Computed values

compound; space group; functional; result
CsCuThSe3; Cmcm; r²SCAN; unit cell volume (Z = 4) 745.4 Å³
CrPSe4; C2/m; rev-vdW-DF2; cell volume V (12 atoms) 253.6 Å³
PdAg2; I4/mmm; r²SCAN; unit cell volume (6 atoms) 98.70 Å³
Sn3Bi4; P-43m; r2SCAN+rVV10; "unit cell volume 259.6 Å³; number of atoms in the cell 7"
Zn4S3Te; Amm2; Stillinger-Weber (force field); "volume of the conventional unit cell 355.5 Å³; number of formula units Z 2"
Ba3Hg4Ge2; C2/m; r²SCAN; "volume of the conventional unit cell 560.4 Å³; number of atoms in the cell 18"
CsLaCuCl6; C2; r2SCAN+rVV10; unit cell volume (18 atoms) 589.9 Å³
GaS; P-3m1; r²SCAN; cell volume V (Z = 2) 90.88 Å³
MoSiN3H; R3m; r2SCAN+rVV10; "cell volume V (hexagonal axes) 171.4 Å³; number of formula units Z 3"
RuPtGa2; Fm-3m; HISS; "unit cell volume 219.6 Å³; number of atoms in the cell 16"
Fe2CoPd; P4/mmm; EAM (force field); cell volume (4 atoms) 50.00 Å³
MgZn2S3; Cmc21; r²SCAN; "conventional cell volume 494.4 Å³; number of atoms in the cell 24"
BaSrNI; R3m; PET-OMAD-S (machine-learned potential); "cell volume (hexagonal axes, 12 atoms) 339.4 Å³; volume per atom 28.28 Å³"
LaAgTe2; P212121; GGA-PBEsol; "cell volume 498.7 Å³; number of atoms in the cell 16"
MgBrF5; Imma; GGA-PBE; "unit-cell volume (Z = 4) 496.4 Å³; volume per atom 17.73 Å³"
HfNbAg; I4mm; r²SCAN; unit cell volume (6 atoms) 113.4 Å³